Simulation summary

With r2SCAN+rVV10, we obtain for the Cd₂ZnSe₂S (100) surface (space group Cmc2₁, #36) (CdSe-terminated, with ZnS beneath) an average surface stress (fxx + fyy)/2 (positive in tension) of 0.6 N/m.